Simulation summary

Within phonons at Γ and the response to a field (r2SCAN+rVV10), Au3Cs3Sb2 (R-3m, No. 166) (temperature: 600, carriers: holes, doping: 19) is found to have a static permittivity, as AMSET was given it of 13.2 and a polar phonon's effective energy of 7 meV.
Li6BeO4 (Fd-3m) (temperature: 300, bands: hse06, carriers: holes, doping: 19) was studied in phonons at Γ and the response to a field (r2SCAN), where its static permittivity, as AMSET was given it equals 6.6 and its polar phonon's effective energy equals 97 meV.
InLaI4 (C2/m, No. 12) was studied in phonons at Γ and the response to a field (r2SCAN+rVV10), where its static permittivity, as AMSET was given it equals 10.4 and its polar phonon's effective energy equals 14 meV.
Within phonons at Γ and the response to a field (r2SCAN), Ti2PbBaO6 (P4mm, No. 99) (temperature: 300, bands: hse06, carriers: holes, doping: 19) is found to have a static permittivity, as AMSET was given it of 115.5 and a polar phonon's effective energy of 65 meV.
Within phonons at Γ and the response to a field (r2SCAN), cubic ZnS (temperature: 300, bands: hse06, carriers: holes, doping: 19) is found to have a static permittivity, as AMSET was given it of 8.5 and a polar phonon's effective energy of 42 meV.